compound & symmetry & theory & result \\
\hline
RbZn4P3 & P4/mmm & PBEsol, harmonic & maximum phonon frequency (PBEsol) 318 cm^-1; most negative imaginary-mode wavenumber calculated with the PBEsol functional (0 if none) 0 cm^-1; lowest optical phonon frequency at Γ (PBEsol, negative if imaginary) 52 cm^-1; harmonic lattice specific heat at 298 K computed with the PBEsol functional 187.2 J/(mol K); Rb-projected mean phonon frequency from PBEsol 65 cm^-1; one-dimensional root mean square displacement of rubidium atoms at 298 K (PBEsol) 0.153 Å \\
Li3UO4 & I4/mmm & PBEsol, harmonic & maximum phonon frequency (PBEsol) 749 cm^-1; most negative imaginary-mode wavenumber calculated with the PBEsol functional (0 if none) 0 cm^-1; lowest non-acoustic phonon frequency at Γ using the PBEsol functional (negative values denote imaginary modes) 171 cm^-1; harmonic lattice specific heat at 298 K computed with the PBEsol functional 162.4 J/(mol K) \\
LiCm2HO3 & Immm & PBEsol, harmonic & maximum phonon frequency (PBEsol) 1501 cm^-1; most negative imaginary-mode wavenumber calculated with the PBEsol functional (0 if none) 0 cm^-1; lowest non-acoustic phonon frequency at Γ using the PBEsol functional (negative values denote imaginary modes) 73 cm^-1; harmonic lattice specific heat at 298 K computed with the PBEsol functional 2.21 k_B per atom \\
La2ZnCoO6 & R-3 & PBEsol, harmonic & maximum phonon frequency (PBEsol) 669 cm^-1; most negative imaginary-mode wavenumber calculated with the PBEsol functional (0 if none) 0 cm^-1; lowest non-acoustic phonon frequency at Γ using the PBEsol functional (negative values denote imaginary modes) 63 cm^-1; harmonic lattice specific heat at 298 K computed with the PBEsol functional 204 J/(mol K) \\
NaCaGdF6 & P3 & PBEsol, harmonic & maximum phonon frequency (PBEsol) 446 cm^-1; most negative imaginary-mode wavenumber calculated with the PBEsol functional (0 if none) 0 cm^-1; lowest non-acoustic phonon frequency at Γ using the PBEsol functional (negative values denote imaginary modes) 79 cm^-1; harmonic lattice specific heat at 298 K computed with the PBEsol functional 198.0 J/(mol K) \\